When zirconium nickel silicide (ZrNi2Si2) (I4/mmm) is calculated with optB86b-vdW, the cell volume V (10 atoms) is 136.6 Å³ and the volume per atom is 13.66 Å³. When PuTi2O6 (C2/m) is calculated with r²SCAN+U, the unit cell volume (Z = 2) is 223.2 Å³ and the volume per atom is 12.40 Å³. We ran r²SCAN+D3(BJ) on Zr4N4AtI3 (Fmm2) and found that its cell volume is 1178 Å³, its number of formula units Z is 4 and its volume per atom is 24.55 Å³. We ran WC on intermetallic WCo4Ga3 (P4/mmm) and found that its unit cell volume is 95.30 Å³ and its number of formula units Z is 1. When yttrium nickel phosphide (YNi2P2) (I4/mmm) is calculated with vdW-DF, the volume of the unit cell is 149.2 Å³ and the number of formula units Z is 2. We ran GGA-PBEsol on Ca4CI4 (I4/mmm) and found that its conventional cell volume (18 atoms) is 509.5 Å³. We ran r²SCAN+rVV10 on C8H16CaO9P2 (C2/c) and found that its cell volume V (144 atoms) is 1380 Å³. When TiCCl4F4 (P-1) is calculated with r²SCAN+D4, the volume of the unit cell is 396.8 Å³ and the number of atoms in the cell is 20. We ran PBE+D3 on selenium (P3121) and found that its unit-cell volume is 76.74 Å³, its number of atoms in the cell is 3 and its volume per atom is 25.58 Å³. When ScSbO4 (I-4m2) is calculated with r²SCAN, the volume of the unit cell is 159.6 Å³ and the number of atoms in the cell is 12. We ran SCAN+rVV10 on zirconium trisulfide (P21/m) and found that its cell volume is 167.9 Å³ and its number of atoms in the cell is 8. When MoNi6In (P4/mmm) is calculated with r²SCAN, the cell volume V is 96.57 Å³ and the number of formula units Z is 1. When thallium lead chloride (Tl2PbCl6) (P-3m1) is calculated with optB86b-vdW (remark: doubtful: it relaxed to a cell whose proportions differ from the given one's by over 8%), the unit cell volume is 250.4 Å³ and the number of formula units Z is 1. We ran r²SCAN+rVV10 on K2TiI4Cl2 (C2/m) and found that its conventional cell volume (Z = 2) is 612.5 Å³. We ran PET-OMat-S (machine-learned potential) on intermetallic PdCu2AuSn2 (I4mm) and found that its unit cell volume is 215.5 Å³ and its number of formula units Z is 2. When hafnium gold zinc nitride (Hf4AuZnN2) (P-6m2) is calculated with PET-MAD-S 1.6 (machine-learned potential), the unit cell volume is 124.9 Å³ and the number of formula units Z is 1.